r²SCAN+rVV10 with HSE06 band edges predicts that interstitial Cl in BaPtCl6 [C2/c] has an emission width at 300 K (hole capture at charge -1) of 0.50 eV.
r²SCAN with HSE06 band edges gives Mo on Y's site in Y2Mo3O12 [P-421m] an emission width at 300 K (electron capture at charge +2) of 0.61 eV.
r²SCAN with HSE06 band edges predicts that the point defect V_In in Rh2O3(II)-type In2O3 (remark: further charges may be stable) has an emission width at 300 K (electron capture at charge +2) of 0.54 eV.
r²SCAN with HSE06 band edges predicts that Ca vacancy in Ca2ZrO4 [Pbam] (remark: further charges may be stable) has an emission width at 300 K (electron capture at charge -1) of 0.67 eV.
r²SCAN with HSE06 band edges gives Ga vacancy in Zn3GaAlSe6 [R3] an emission width at 300 K (electron capture at charge -2) of 0.35 eV.
r²SCAN with HSE06 band edges predicts that the point defect F_i in hafnon (HfSiO4) (remark: further charges may be stable) has an emission width at 300 K (electron capture at charge 0) of 0.95 eV.
r²SCAN with HSE06 band edges gives the point defect V_O in titanite-type TaAlCaO5 (8f site at (0.19, 0.44, 0.91)) an emission width at 300 K (hole capture at charge 0) of 0.75 eV.
r²SCAN with HSE06 band edges gives Hf on Ca's site in CaHfTi2O7 [P-1] (site 2i at 0.25 0.5 0.5) (remark: further charges may be stable) an emission width at 300 K (hole capture at charge +1) of 0.65 eV.
r²SCAN+rVV10 with HSE06 band edges predicts that the point defect Al_Y in AlYBa2Se5 [P-1, #2] has an emission width at 300 K (electron capture at charge +1) of 0.50 eV.
r²SCAN with HSE06 band edges predicts that the point defect O_i in brannerite-type V2ZnO6 [C2/m, #12] has an emission width at 300 K (electron capture at charge +1) of 0.74 eV.
r²SCAN with HSE06 band edges gives the point defect Sm_Ti in Ti3GeO8 [C222, #21] (4k site at (0.25, 0.25, 0.75)) an emission width at 300 K (electron capture at charge 0) of 0.73 eV.
r²SCAN with HSE06 band edges predicts that the point defect C_i in Al3BC3 [P6_3cm, #185] has an emission width at 300 K (electron capture at charge -1) of 0.51 eV.
r²SCAN with HSE06 band edges predicts that the point defect Li_Cd in BeCdS2 [I-42d, #122] has an emission width at 300 K (electron capture at charge 0) of 0.46 eV.
r²SCAN+rVV10 with HSE06 band edges gives F on S's site in RbPaS3 [Pm-3m] an emission width at 300 K (hole capture at charge 0) of 0.33 eV.
r²SCAN with HSE06 band edges gives the point defect Cl_O in Ta3La2O8S2 [Pnnm, #58] (8h site at (0.06, 0.4, 0.26)) (remark: further charges may be stable) an emission width at 300 K (hole capture at charge 0) of 0.51 eV.
r²SCAN with HSE06 band edges gives the point defect Mo_Ta in monoclinic TaRbO3 (atomic position 4i: 0.26, 0, 0.7) an emission width at 300 K (hole capture at charge 0) of 0.73 eV.
r²SCAN with HSE06 band edges gives the point defect Ga_V in VGaO4 [Cmcm, #63] an emission width at 300 K (hole capture at charge -2) of 0.50 eV.
HSE predicts that interstitial V in zircon-type ScVO4 [I41/amd] (remark: further charges may be stable) has an emission width at 300 K (hole capture at charge +2) of 0.59 eV.
r²SCAN with HSE06 band edges predicts that the point defect O_F in strontium vanadate fluorapatite (V3Sr5O12F) has an emission width at 300 K (electron capture at charge 0) of 0.65 eV.
DD-RSH-CAM gives the point defect Zn_Al in wurtzite AlN (remark: further charges may be stable) an emission width at 300 K (electron capture at charge 0) of 0.63 eV.
r²SCAN with HSE06 band edges gives the point defect Al_Hf in ordered Hf0.875Ti0.125O2 [P1, #1] (1a site at (0.01, 0.52, 0.06)) (remark: further charges may be stable) an emission width at 300 K (electron capture at charge 0) of 0.71 eV.
r²SCAN with HSE06 band edges predicts that Si vacancy in 2H-SiC [P63mc] has an emission width at 300 K (electron capture at charge +2) of 0.41 eV.
r²SCAN with HSE06 band edges predicts that the point defect Zr_Y in YF3 [P6_3/m, #176] has an emission width at 300 K (hole capture at charge 0) of 0.82 eV.
r²SCAN with HSE06 band edges predicts that the point defect S_Al in olivine-type Al2MgS4 (Wyckoff site 4c, atomic coordinates 0.41, 0.25, 0.91) has an emission width at 300 K (electron capture at charge 0) of 0.43 eV.
r²SCAN with HSE06 band edges predicts that Sc on Hf's site in Cs2HfF6 [P-3m1] (remark: further charges may be stable) has an emission width at 300 K (electron capture at charge 0) of 0.99 eV.
r²SCAN with HSE06 band edges predicts that interstitial H in Zn2Ti3O8 [P4332] (remark: further charges may be stable) has an emission width at 300 K (hole capture at charge 0) of 0.60 eV.
r²SCAN with HSE06 band edges predicts that the point defect O_i in Ga2Y4O9 [P2_1/c, #14] has an emission width at 300 K (electron capture at charge +1) of 0.80 eV.